Computed values

According to LDA+U, Mg2GdPd [I4/mmm] (remark: doubtful: it relaxed to a cell whose proportions differ from the given one's by over 8%) has a net moment per formula unit of 0.00 μB.
At the r²SCAN+D4 level, NbOBr2 [C2] shows a total magnetic moment of 0.00 μB/formula unit.
At the DFT-r2SCAN level, Ca2BeN2 [P21/c] shows a total magnetic moment of 0.00 μB/formula unit.
According to DFT-PBEsol, Ru4IrRh3Co6 [Pm] (remark: another spin order may be lower) has a magnetic moment per formula unit of 10.87 μB.
According to r²SCAN+rVV10, Ta7BS2 [I4/mmm] has a net moment per formula unit of 0.00 μB.
According to DFT-r2SCAN, MgGeN2 [Pmc21] has a total spin moment of 0.00 μB/formula unit.
According to r²SCAN+U+rVV10, CsBiMnCl6 [P312] has a total spin moment of 5.00 μB/formula unit.
At the DFT-r2SCAN level, HfFeSb [F-43m] shows a magnetic moment of 1.00 μB/formula unit.
At the DFT-r2SCAN level, Ti8Al4C3O [P-3m1] shows a magnetic moment per formula unit of 0.00 μB.
According to DFT-r2SCAN, Mn6Ir2N [Pmma] has a net magnetic moment of 0.86 μB per formula unit.
At the DFT-r2SCAN level, Co2MnSb [P4/mmm] shows a net magnetic moment of 6.0 μB/formula unit.
At the DFT-PBE level, ZrRu2P2 [I4/mmm] shows a total spin moment of 0.00 μB/formula unit.
At the DFT-r2SCAN level, HfZrAg4 [P4/mmm] shows a total magnetic moment of 0.17 μB/formula unit.
According to DFT-r2SCAN, K4CuO2I [Cmmm] has a total spin moment of 0.00 μB per formula unit.
According to DFT-PBE, B1 PbS has a net moment of 0.00 μB/formula unit.
At the DFT-r2SCAN level, ScCo2P2 [I4/mmm] shows a total spin moment per formula unit of 0.00 μB.
According to DFT-r2SCAN, CaMg2GaN3 [P63mc] has a total magnetic moment per formula unit of 0.00 μB.
According to DFT-r2SCAN, Bi4In8Ga4O21 [Cm] has a magnetic moment per formula unit of 0.00 μB.
According to DFT-r2SCAN, CuO [P4/mbm] (remark: the magnetic order is undecided) has a magnetic moment per formula unit of 0.49 μB.
According to DFT-r2SCAN, stannite-type Cu2ZnGeS4 has a total spin moment per formula unit of 0.00 μB.
According to r²SCAN+rVV10, LiGaGeS4 [I-4] has a total spin moment of 0.00 μB/formula unit.
According to DFT-r2SCAN, Cs8(NO2)(N3)7 [P42cm] has a total spin moment per formula unit of 0.00 μB.
According to r²SCAN+rVV10, K2Pu2TiS6 [C2/m] has a magnetic moment per formula unit of 10.00 μB.
According to r²SCAN+U, Cs3EuCu4(SO4)8 [P1] has a magnetic moment per formula unit of 14.00 μB.
At the r²SCAN+U level, CsRbV2F6 [Fm-3m] shows a total spin moment per formula unit of 0.00 μB.
At the DFT-r2SCAN level, MnNi3 [C2/m] shows a magnetic moment of 5.74 μB/formula unit.
According to DFT-r2SCAN, Ti2ZrMoSeS7 [Cm] (remark: another spin order may be lower) has a magnetic moment per formula unit of 2.00 μB.
At the rev-vdW-DF2 level, HfTa2Se6 [C2/m] shows a total spin moment of 0.00 μB/formula unit.
At the r²SCAN+rVV10 level, LaY2IrI3 [P21/m] shows a total magnetic moment of 0.00 μB per formula unit.
At the r²SCAN+rVV10 level, Zn3Se2S [Cc] shows a net moment of 0.00 μB per formula unit.
At the DFT-r2SCAN level, CsNpWO6 [Imma] shows a net moment of 2.00 μB/formula unit.
According to DFT-PBE, Y4Mn3I [I4/mmm] has a magnetic moment of 0.00 μB/formula unit.